Calculated properties

formula  symmetry  method  CIELAB lightness L*  CIELAB a*  b*  C*_ab
Fe2In2O7  Fd-3m  r2SCAN+U  53  2  -9  10
Hf2TiAuC  P4/mmm  r²SCAN  74  3  -5  6
Zr2MoPt  P4/mmm  r²SCAN  80  -1  -2  2
YRh3B2  P6/mmm  r²SCAN  78  1  7  7
Fe4Pt5Ag  P4/mmm  r²SCAN  82  -2  1  2
Sr2BiSb2  Immm  r2SCAN+rVV10  75  0.00  -1  1
Y8GaP3Se4  R-3m  r²SCAN  55  6  -10  12
Pd7Pt2Bi2  Imm2  r²SCAN  84  1  3  3
CaMg4Ag2  Cmmm  r²SCAN  92  0.00  4  4
AgCuSe2  C2/m  r²SCAN  77  0.00  5  5
La5ScIn6  Immm  r²SCAN  82  -3  3  4
ScNi4Al  F-43m  r²SCAN  77  3  3  4
LaAg3Ga3  P2_1/m  r²SCAN  81  0.00  2  2
Mg4Ag2ZnGa2  P-1  r²SCAN  90  -1  -1  2
LaZn2Al3  C2/m  r²SCAN  84  0.00  0.00  1
LaAu2AlGe  P4/nmm  r²SCAN  76  -2  -1  3
Ru6ZnP4  P-6m2  r²SCAN  78  0.00  5  5
Mg3GaN  Pm-3m  r²SCAN  82  8  30  31
Mg5ZrAu6  Immm  r²SCAN  89  -1  5  5
Y4Rh3Si  Pmm2  r²SCAN  81  0.00  2  2
Rh5Al2Si  Pbam  r²SCAN  82  -2  0.00  2
BaGeP  P2_1/m  r2SCAN+rVV10  62  -2  7  8
Y8ZnAs3Te4  R-3m  r2SCAN+rVV10  58  -3  -8  8
ZrAu2  P6/mmm  r²SCAN  82  -4  4  6